cubic perovskite BaGeO₃ in Pm3̄m by r2SCAN meta-GGA → bulk modulus 170 GPa
CoCrO4 in Cmcm by r²SCAN+U → bulk modulus 79 GPa
Ge1 O4 Pt1 in C2/m by r²SCAN+rVV10 → bulk modulus 88 GPa
Ti₂ZnSn intermetallic in P4/mmm by HSE06 hybrid DFT → bulk modulus 111 GPa
La3NiGeS7 in P1 by r2SCAN meta-GGA → bulk modulus 64 GPa
TiPtCu intermetallic in I4mm by r2SCAN meta-GGA → bulk modulus 190 GPa
α-ThSi2-type LaGe₂ by r2SCAN meta-GGA → bulk modulus 70 GPa
Ge1 K2 O15 Si6 in P1̄ by r2SCAN meta-GGA → bulk modulus 76 GPa
C6H8BaO10S2 in P-1 by r²SCAN+rVV10 → bulk modulus 36 GPa
Sc₂ZrGa₆ intermetallic in P6/mmm by r2SCAN meta-GGA → bulk modulus 98 GPa
scandium manganese phosphide (ScMnP) in P6̄2m by r2SCAN meta-GGA → bulk modulus 115 GPa
zirconium germanide (ZrGe₃) in Cmcm by r2SCAN meta-GGA → bulk modulus 108 GPa
C4 Hf8 N1 in R3̄m by r2SCAN meta-GGA → bulk modulus 180 GPa
Ge1 Li2 S3 in P6₁ by r2SCAN meta-GGA → bulk modulus 36 GPa
Fe5 O24 P6 Te1 in P1 by r²SCAN+U → bulk modulus 114 GPa
SrMg₂Ag₂Sn₂ intermetallic in R3̄m by r2SCAN meta-GGA → bulk modulus 48 GPa
copper nickel oxide (Cu₂NiO₂) in C2/c by r²SCAN+U → bulk modulus 82 GPa
C₁₆H₄₈Si₈ in P1̄ by r²SCAN+rVV10 → bulk modulus 8 GPa
Rh3Ga2S2 in R-3m by r2SCAN meta-GGA → bulk modulus 124 GPa
Sc6SbAs2Se3 in C2/m by r2SCAN meta-GGA → bulk modulus 82 GPa
ScZrTa2C4 in I4/mmm by r2SCAN meta-GGA → bulk modulus 270 GPa
Y₂MgZn₄Ga₃ intermetallic in P4̄m2 by r2SCAN meta-GGA → bulk modulus 80 GPa
strontium magnesium lead nitride (SrMg₃PbN₄) in P1, P1 order with 46% unlike pairs by PET-MAD-S 1.6+D3(BJ) (machine-learned potential) → bulk modulus 98 GPa
Cs2Ca2Br5Cl in Amm2 by DFT (PBEsol) → bulk modulus 22 GPa
lithium manganese gallium telluride (Li₂Mn₂GaTe₅) in P2₁ by r2SCAN meta-GGA → bulk modulus 30 GPa
PdPt₂Cu intermetallic in Imma by r2SCAN meta-GGA → bulk modulus 225 GPa
barium platinum phosphide (BaPt₂P) in I4₁/amd by DFT (PBEsol) → bulk modulus 95 GPa
Pt₂AgAu intermetallic in P2/m by DFT-LDA → bulk modulus 231 GPa
Zr₃NiCu₂Al₃ intermetallic in P6̄2m by HSE06 hybrid DFT → bulk modulus 133 GPa
ordered Hf₀.₇₅Ti₀.₂₅Fe₂ in R3m by r2SCAN meta-GGA → bulk modulus 152 GPa
B5 H2 Li1 O9 in P2₁/c by r2SCAN meta-GGA → bulk modulus 30 GPa
CoAg₅ intermetallic in P4/mmm by DFT (PBEsol) → bulk modulus 131 GPa